GGA-PBEsol gives SiGe in P63/mmc a unit cell volume of 70.55 Å³ and a number of formula units Z of 2.
PET-OMAD-S (machine-learned potential) gives PtPdAgZn in Pmmm a cell volume of 59.01 Å³ and a number of formula units Z of 1.
vdW-DF-cx predicts that Ga2AlB2N5 in R3m has a conventional cell volume (hexagonal axes, 30 atoms) of 274.1 Å³ and a volume per atom of 9.137 Å³.
PET-OMat-S (machine-learned potential) gives TaV3Pd4 in I4mm a conventional cell volume of 240.2 Å³ and a number of atoms in the cell of 16.
r²SCAN gives Ti2CrZn in P4/mmm a volume of the unit cell (4 atoms) of 58.46 Å³.
GGA-PBEsol predicts that GdPt3 in Pm-3m has a unit cell volume of 67.94 Å³ and a number of atoms in the cell of 4.
DFT-LDA predicts that GaAlN2 in Pmn21 has a conventional cell volume of 85.48 Å³ and a number of formula units Z of 2.
r2SCAN+rVV10 predicts that In4SbAs3 in P-43m has a unit cell volume of 237.8 Å³ and a number of formula units Z of 1.
optB88-vdW predicts that GaSe in C2/m has a cell volume V of 209.2 Å³, a number of formula units Z of 4 and a volume per atom of 26.16 Å³.
r²SCAN predicts that Cu2AgAu3 in P4/mmm has a unit cell volume of 92.82 Å³, a number of atoms in the cell of 6 and a volume per atom of 15.47 Å³.
r²SCAN predicts that IrVO5 in C2/c has a unit-cell volume (28 atoms) of 366.5 Å³.
GGA-PBE predicts that NaCl-type cuprous chloride has a cell volume V (8 atoms) of 136.4 Å³.
GFN1-xTB (tight binding) gives AgI in F-43m a unit cell volume (8 atoms) of 287.7 Å³.
MACE-MPA-0 (machine-learned potential) predicts that Sc2NiGa3 in P3m1 has a unit cell volume (Z = 1) of 102.5 Å³ and a volume per atom of 17.09 Å³.
r²SCAN gives palladium in Cmcm a cell volume V of 119.6 Å³, a number of atoms in the cell of 8 and a volume per atom of 14.95 Å³.
r²SCAN predicts that Tb2Rh3In in R-3m has a unit-cell volume (hexagonal axes, 18 atoms) of 343.1 Å³.
WC predicts that MgHg2ZnTe4 in R3m has a volume of the unit cell (hexagonal axes, 24 atoms) of 773.4 Å³.
optB88-vdW gives WSnSe4 in P3m1 a cell volume of 148.4 Å³, a number of atoms in the cell of 6 and a volume per atom of 24.73 Å³.
r²SCAN gives RbTi4N5 in R-3m a unit-cell volume (hexagonal axes) of 333.9 Å³ and a number of atoms in the cell of 30.
r2SCAN+U predicts that Na15W4O20 in P-1 has a cell volume (78 atoms) of 963.3 Å³.
r²SCAN gives Ca2Au6Si3 in P-62m a unit cell volume of 216.7 Å³ and a number of atoms in the cell of 11.
WC gives MgGa2SnN4 in Pmm2 a unit cell volume of 99.16 Å³ and a number of formula units Z of 1.
DFT-LDA predicts that cadmium(II) chloride in R-3m has a unit cell volume (hexagonal axes, 9 atoms) of 205.2 Å³ and a volume per atom of 22.80 Å³.
HSE predicts that TaVSn in Imma has a cell volume (12 atoms) of 208.0 Å³.
r2SCAN+rVV10 gives Cu3TaTe3S in R3m a volume of the unit cell (hexagonal axes) of 584.9 Å³, a number of formula units Z of 3 and a volume per atom of 24.37 Å³.
HSE predicts that Ti2MoAlN2 in Imm2 has a cell volume V (Z = 2) of 142.6 Å³.
r²SCAN predicts that K2CaSiO4 in I-4 has a unit-cell volume (16 atoms) of 263.8 Å³.
GGA-PBEsol gives WTa5Ag2 in P-4m2 a unit cell volume (Z = 1) of 136.6 Å³.
MACE-MPA-0 (machine-learned potential) predicts that BaGa2H2 in P-3m1 has a volume of the unit cell (Z = 1) of 89.10 Å³.
GGA-PBE gives Mn2NF in R-3m (remark: not the ground state) a unit-cell volume (hexagonal axes) of 127.9 Å³, a number of atoms in the cell of 12 and a volume per atom of 10.66 Å³.
GGA-PBEsol predicts that CaAgAs in P-62m has a volume of the conventional unit cell (9 atoms) of 185.8 Å³.
r²SCAN gives CaPtGa2 in Cmcm a unit cell volume of 305.4 Å³ and a number of formula units Z of 4.